formula	symmetry	system	theory	result	experimental value
Ta2CoPt2CuAl2	P-4m2	-	PBEsol+DMFT	electronic specific heat coefficient 28.896 mJ/(mol K²)	-
Cu2Te	C2/m	-	r2SCAN+rVV10	formation energy relative to the convex hull 12 meV/atom; cohesive energy Ec 3.64 eV per atom; Fermi-level density of states 0.23 per eV per atom; bare linear specific-heat coefficient γb 1.62 mJ/(mol K²); volumetric mass density 7.53 g/cm³; formation energy E_f calculated with spin–orbit coupling (SOC) -0.047 eV per atom	Cu2Te (hexagonal, P6/mmm): density = 7.27 g/cm³; Cu2Te (phase not stated): cohesive energy = 3.18 eV per atom (heats of formation), formation enthalpy = -10 kcal/mol (298 K)
Nd3MnAlS7	P63	-	r²SCAN	heat capacity at constant volume (50 K) 72 J/(mol K); heat capacity at constant volume (100 K) 164 J/(mol K); heat capacity at constant volume (200 K) 246 J/(mol K); heat capacity at constant volume (298 K) 272 J/(mol K); heat capacity at constant volume (600 K) 292 J/(mol K); heat capacity at constant volume (1000 K) 296 J/(mol K)	-
V3CuN	Pm-3m	on the lattice of Co3CuN	PBEsol+DMFT	electronic specific heat coefficient 15.515 mJ/(mol K²)	-
ordered Na0.5Li0.5NbSe2	P-3m1	-	r²SCAN	heat capacity at constant volume (50 K) 19.6 J/(mol K); heat capacity at constant volume (100 K) 55.2 J/(mol K); heat capacity at constant volume (200 K) 84.0 J/(mol K); heat capacity at constant volume (298 K) 92.4 J/(mol K); heat capacity at constant volume (600 K) 98.0 J/(mol K); heat capacity at constant volume (1000 K) 99.2 J/(mol K)	-
Nb3GaC	Cmcm	-	r²SCAN	formation energy relative to the convex hull 0.0 meV/atom; cohesive energy Ec 6.53 eV per atom; Fermi-level density of states 0.46 per eV per atom; bare linear specific-heat coefficient γb 5.35 mJ/(mol K²); volumetric mass density 8.05 g/cm³	-
La4MgCo	C2/c	-	r²SCAN	formation energy relative to the convex hull 60 meV/atom; cohesive energy Ec 3.71 eV per atom; Fermi-level density of states 0.95 per eV per atom; bare linear specific-heat coefficient γb 13.38 mJ/(mol K²); volumetric mass density 5.73 g/cm³	-
ordered HgTe0.8Se0.2	I-4	-	a learned potential, harmonic, at constant volume, without any electrons' part, on a structure that the potential relaxed and DFT didn't	harmonic vibrational heat capacity at T = 298 K using a machine-learning force field (MLFF) 48.8 J/(mol K)	-
Pd2AuCu	P4/mmm	-	PBEsol+DMFT	electronic specific heat coefficient 4.396 mJ/(mol K²)	-
BaAsF	Cmcm	-	r2SCAN+rVV10	phonon entropy Sph(50 K) 15.6 J/(mol K); phonon entropy Sph(100 K) 43.2 J/(mol K); phonon entropy Sph(200 K) 84.9 J/(mol K); phonon entropy Sph(298 K) 112.5 J/(mol K); phonon entropy Sph(600 K) 163.5 J/(mol K); phonon entropy Sph(1000 K) 201.3 J/(mol K)	-
LaEuGa3O7	Cmm2	-	r²SCAN	formation energy relative to the convex hull 16 meV/atom; cohesive energy Ec 5.54 eV per atom; Fermi-level density of states 0.21 per eV per atom; bare linear specific-heat coefficient γb 5.9 mJ/(mol K²); volumetric mass density 5.91 g/cm³	-
Hf3NbO	Pm-3m	-	r²SCAN	formation energy relative to the convex hull 87 meV/atom; cohesive energy Ec 6.76 eV per atom; Fermi-level density of states 0.48 per eV per atom; bare linear specific-heat coefficient γb 5.70 mJ/(mol K²); volumetric mass density 12.21 g/cm³; formation energy E_f calculated with spin–orbit coupling (SOC) -1.085 eV per atom	-
Ti3Si2	P4/mbm	-	ab initio molecular dynamics (r2SCAN, at a learned potential's melting point)	AIMD enthalpy change on melting 197.0 kJ/mol; relative volume change upon fusion 6.7 %; volume of the solid at the calculated melting point from ab initio molecular dynamics 16.35 Å^3/atom; ρ_liq at the calculated Tm (AIMD) 3.81 g/cm³; atom-averaged self-diffusivity of the melt at the predicted melting point from first-principles molecular dynamics 2.6 10⁻⁵ cm²/s; AIMD density of states at the Fermi level of the liquid at the calculated melting point 0.96 per eV and atom	-
TiMoN2	P-6	on the lattice of ZrMoN2	PBEsol+DMFT	electronic specific heat coefficient 2.736 mJ/(mol K²)	-
TiCu2Al2	I4/mmm	-	PBEsol+DMFT	electronic specific heat coefficient 11.225 mJ/(mol K²)	-
Ti2VZn	P4/mmm	-	r²SCAN	formation energy relative to the convex hull 0.0 meV/atom; cohesive energy Ec 4.02 eV per atom; Fermi-level density of states 0.58 per eV per atom; bare linear specific-heat coefficient γb 5.44 mJ/(mol K²); volumetric mass density 5.61 g/cm³	-
CaMg5N2Bi2	I4/mmm	-	r²SCAN	average linear thermal expansion coefficient at room temperature 14.14 10⁻⁶/K; macroscopic Grüneisen parameter at room temperature 1.600; heat capacity Cp at room temperature 225.3 J/(mol K); S at 298.15 K 275.0 J/(mol K)	-
AgGaO2	Pna2_1	-	r²SCAN	phonon entropy Sph(50 K) 18.4 J/(mol K); phonon entropy Sph(100 K) 42.4 J/(mol K); phonon entropy Sph(200 K) 81.6 J/(mol K); phonon entropy Sph(298 K) 111.6 J/(mol K); phonon entropy Sph(600 K) 173.2 J/(mol K); phonon entropy Sph(1000 K) 222.0 J/(mol K)	-
Zr2PdAu	P4/mmm	-	PBEsol+DMFT	electronic specific heat coefficient 8.848 mJ/(mol K²)	-
Fe4Co5	I4/mmm	-	PBEsol+DMFT	electronic specific heat coefficient 113.22 mJ/(mol K²)	-
Ni2S3	R-3m	at 4.5 GPa	PBEsol+DMFT	electronic specific heat coefficient 5.240 mJ/(mol K²)	-
PbGd2O2	I4/mmm	-	r²SCAN	formation energy relative to the convex hull 0.0 meV/atom; cohesive energy Ec 6.02 eV per atom; Fermi-level density of states 0.29 per eV per atom; bare linear specific-heat coefficient γb 3.45 mJ/(mol K²); volumetric mass density 8.63 g/cm³; formation energy E_f calculated with spin–orbit coupling (SOC) -2.736 eV per atom	-
Mg3BeAl8O16	P63mc	-	r²SCAN	phonon entropy Sph(50 K) 3 J/(mol K); phonon entropy Sph(100 K) 31 J/(mol K); phonon entropy Sph(200 K) 154 J/(mol K); phonon entropy Sph(298 K) 305 J/(mol K); phonon entropy Sph(600 K) 686 J/(mol K); phonon entropy Sph(1000 K) 1014 J/(mol K)	-
Zr2O	P-3m1	-	GGA-PBEsol	S at 298.15 K 78.63 J/(mol K)	-
Sc3Zr3IrTe2	P-62m	-	r²SCAN	formation energy relative to the convex hull 21 meV/atom; cohesive energy Ec 5.39 eV per atom; Fermi-level density of states 0.68 per eV per atom; bare linear specific-heat coefficient γb 14.49 mJ/(mol K²); volumetric mass density 7.15 g/cm³; formation energy E_f calculated with spin–orbit coupling (SOC) -0.851 eV per atom	-
La3NiSn	P6_3/mmc	-	PBEsol+DMFT	electronic specific heat coefficient 12.605 mJ/(mol K²)	-
CaSiF6	R-3	-	r²SCAN	heat capacity at constant volume (50 K) 32.0 J/(mol K); heat capacity at constant volume (100 K) 66.4 J/(mol K); heat capacity at constant volume (200 K) 120.0 J/(mol K); heat capacity at constant volume (298 K) 151.2 J/(mol K); heat capacity at constant volume (600 K) 184.0 J/(mol K); heat capacity at constant volume (1000 K) 193.6 J/(mol K)	-
Ni9SnGe2	P4/mmm	-	r²SCAN	formation energy relative to the convex hull 9 meV/atom; cohesive energy Ec 4.61 eV per atom; Fermi-level density of states 0.45 per eV per atom; bare linear specific-heat coefficient γb 12.6 mJ/(mol K²); volumetric mass density 9.51 g/cm³; formation energy E_f calculated with spin–orbit coupling (SOC) -0.199 eV per atom	-
Ta2NbAu	P4/mmm	-	PBEsol+DMFT	electronic specific heat coefficient 7.948 mJ/(mol K²)	-
LaY12In3	P4/mmm	-	r²SCAN	formation energy relative to the convex hull 62 meV/atom; cohesive energy Ec 4.00 eV per atom; Fermi-level density of states 0.88 per eV per atom; bare linear specific-heat coefficient γb 33.1 mJ/(mol K²); volumetric mass density 5.29 g/cm³	-
CoInAs	Pmn2_1	-	r²SCAN	formation energy relative to the convex hull 206 meV/atom; cohesive energy Ec 3.39 eV per atom; Fermi-level density of states 0.39 per eV per atom; bare linear specific-heat coefficient γb 2.73 mJ/(mol K²); volumetric mass density 7.25 g/cm³	-
SrCaFe(PO4)2	P-1	-	r2SCAN+U	heat capacity at constant volume (50 K) 39 J/(mol K); heat capacity at constant volume (100 K) 101 J/(mol K); heat capacity at constant volume (200 K) 179 J/(mol K); heat capacity at constant volume (298 K) 224 J/(mol K); heat capacity at constant volume (600 K) 286 J/(mol K); heat capacity at constant volume (1000 K) 308 J/(mol K)	-